First-principles data

## amorphous C0.58H0.23Si0.13N0.06 (2.253 g/cc)
r2SCAN+rVV10 results
remark: a learned potential made the glass
c_v (harmonic, 500 K): 1.29 kJ/(kg K)
c_v (harmonic, 600 K): 1.44 kJ/(kg K)

## amorphous In60Sn30Zn10 oxide
r2SCAN+rVV10 results
remark: a learned potential made the glass
c_v (harmonic, 500 K): 0.430 kJ/(kg K)
c_v (harmonic, 600 K): 0.443 kJ/(kg K)

## amorphous As34Ge29S37
r2SCAN+rVV10 results
remark: a learned potential made the glass
c_v (harmonic, 500 K): 0.413 kJ/(kg K)
c_v (harmonic, 600 K): 0.417 kJ/(kg K)

## amorphous B24Co41Fe15Ta20
r²SCAN results
remark: a learned potential made the glass
c_v (harmonic, 100 K): 0.160 kJ/(kg K)
c_v (harmonic, 150 K): 0.220 kJ/(kg K)
c_v (harmonic, 200 K): 0.257 kJ/(kg K)
c_v (harmonic, 250 K): 0.281 kJ/(kg K)
c_v (harmonic, 300 K): 0.297 kJ/(kg K)
c_v (harmonic, 400 K): 0.317 kJ/(kg K)

## amorphous Si0.6Al0.4OxNy (N/(N+O) = 0.11)
r2SCAN+rVV10 results
remark: a learned potential made the glass
c_v (harmonic, 100 K): 0.245 kJ/(kg K)
c_v (harmonic, 150 K): 0.404 kJ/(kg K)
c_v (harmonic, 200 K): 0.541 kJ/(kg K)
c_v (harmonic, 250 K): 0.655 kJ/(kg K)
c_v (harmonic, 300 K): 0.750 kJ/(kg K)
c_v (harmonic, 400 K): 0.892 kJ/(kg K)

## amorphous Nb0.72Ge0.14Zr0.14O2.36
r2SCAN+rVV10 results
remark: a learned potential made the glass
c_v (harmonic, 500 K): 0.577 kJ/(kg K)
c_v (harmonic, 600 K): 0.598 kJ/(kg K)

## amorphous As17Ag10S73
r2SCAN+rVV10 results
remark: a learned potential made the glass
c_v (harmonic, 500 K): 0.510 kJ/(kg K)
c_v (harmonic, 600 K): 0.516 kJ/(kg K)

## amorphous Zn0.48Mg0.3In0.12Ga0.1O1.11
r2SCAN+rVV10 results
remark: a learned potential made the glass
c_v (harmonic, 500 K): 0.618 kJ/(kg K)
c_v (harmonic, 600 K): 0.636 kJ/(kg K)